Calculated properties

## Nb<sub>4</sub>In<sub>3</sub>Bi<sub>8</sub>LuO<sub>28</sub> [No. 10]
DFT-HSE06 results
unit-cell volume (44 atoms): 616.4 Å³
volume per atom: 14.01 Å³

## Au<sub>2</sub>BaP<sub>4</sub> [No. 139]
DFT-PBEsol results
unit-cell volume (Z = 2): 297.0 Å³
volume per atom: 21.21 Å³

## Mn<sub>3</sub>N [No. 182]
DFT-HSE06 results
remark: not the ground state; doubtful
unit-cell volume: 113.0 Å³
number of formula units Z: 2
volume per atom: 14.12 Å³

## Ca5Ag [Pnma]
DFT-r2SCAN results
unit-cell volume: 902.6 Å³
number of formula units Z: 4
volume per atom: 37.61 Å³

## Ti7C5As4 [R-3m]
DFT-r2SCAN results
unit-cell volume (hexagonal axes, Z = 3): 619.2 Å³
volume per atom: 12.90 Å³

## Ga<sub>2</sub>AlPd<sub>2</sub>Y [No. 164]
DFT-PBEsol results
unit-cell volume (Z = 1): 104.0 Å³

## VMn<sub>2</sub>F<sub>6</sub> [No. 146]
r2SCAN+U results
unit-cell volume (hexagonal axes): 373.9 Å³
number of formula units Z: 3

## TaHfN [No. 31]
MACE-MPA-0 (machine-learned potential) results
unit-cell volume (Z = 2): 86.55 Å³

## Al<sub>2</sub>Ga<sub>3</sub>N<sub>5</sub> [No. 160]
r2SCAN+D4 results
unit-cell volume (hexagonal axes, 30 atoms): 327.7 Å³
volume per atom: 10.92 Å³

## GaInPt [No. 216]
DFT-PBE results
unit-cell volume (Z = 4): 246.3 Å³

## TiAs<sub>4</sub>O<sub>12</sub> [No. 60]
DFT-r2SCAN results
unit-cell volume: 1081 Å³
number of formula units Z: 4
volume per atom: 15.90 Å³

## Be<sub>11</sub>Fe<sub>6</sub>Ce<sub>2</sub> [No. 166]
DFT-r2SCAN results
unit-cell volume (hexagonal axes): 641.2 Å³
number of formula units Z: 3
volume per atom: 11.25 Å³

## HgS [No. 186]
Stillinger-Weber (force field) results
unit-cell volume: 201.1 Å³
number of atoms in the cell: 8

## ScRhNiHg [F-43m]
PET-OMat-S (machine-learned potential) results
unit-cell volume: 259.9 Å³
number of formula units Z: 4
volume per atom: 16.25 Å³

## Ag<sub>3</sub>Li<sub>4</sub> [No. 139]
PET-OMAD-S (machine-learned potential) results
unit-cell volume: 215.2 Å³
number of formula units Z: 2

## GaBAsP [No. 160]
rev-vdW-DF2 results
unit-cell volume (hexagonal axes, Z = 3): 205.6 Å³

## Ti4CdSiC2 [P-6m2]
DFT (LDA) results
unit-cell volume: 105.6 Å³
number of atoms in the cell: 8

## FeB-type HfSi [No. 62]
RPBE results
unit-cell volume (8 atoms): 139.9 Å³

## Al<sub>2</sub>YTiO<sub>6</sub> [No. 44]
MACE-MPA-0+D3(BJ) (machine-learned potential) results
unit-cell volume: 193.8 Å³
number of formula units Z: 2
volume per atom: 9.692 Å³

## CuCl<sub>2</sub> [No. 164]
r2SCAN+D3(BJ) results
unit-cell volume: 59.15 Å³
number of atoms in the cell: 3

## NbWMn4 [P-3m1]
PET-MAD-S 1.6 (machine-learned potential) results
unit-cell volume (Z = 2): 149.7 Å³

## Fe3Co3Pt4 [P3m1]
DFT-r2SCAN results
unit-cell volume (Z = 1): 133.1 Å³
volume per atom: 13.31 Å³

## CrTi<sub>17</sub>O<sub>3</sub> [No. 160]
DFT-PBEsol results
unit-cell volume (hexagonal axes): 922.3 Å³
number of formula units Z: 3
volume per atom: 14.64 Å³

## Na5VO4F2 [P21/c]
DFT-r2SCAN results
unit-cell volume (48 atoms): 690.2 Å³

## Sn<sub>5</sub>Pt<sub>2</sub> [No. 166]
DFT-r2SCAN results
unit-cell volume (hexagonal axes, Z = 3): 500.2 Å³

## Ru<sub>2</sub>GdSiP [No. 107]
DFT-r2SCAN results
unit-cell volume: 161.9 Å³
number of atoms in the cell: 10
volume per atom: 16.19 Å³

## GaHfAu<sub>2</sub> [No. 139]
DFT-r2SCAN results
unit-cell volume: 143.0 Å³
number of formula units Z: 2
volume per atom: 17.87 Å³

## VNbTi<sub>2</sub>Si<sub>4</sub> [No. 47]
DFT-PBEsol results
unit-cell volume: 112.8 Å³
number of formula units Z: 1
volume per atom: 14.10 Å³

## AgRhBaAs<sub>2</sub> [No. 119]
PET-MAD-S 1.6 (machine-learned potential) results
unit-cell volume: 226.2 Å³
number of formula units Z: 2
volume per atom: 22.62 Å³

## Co<sub>2</sub>FeMnP<sub>2</sub> [No. 26]
DFT-r2SCAN results
unit-cell volume (12 atoms): 132.7 Å³

## LiCl [No. 139]
DFT-PBE results
unit-cell volume: 68.09 Å³
number of formula units Z: 2

## AgPt<sub>2</sub> [No. 164]
DFT-r2SCAN results
unit-cell volume (3 atoms): 47.31 Å³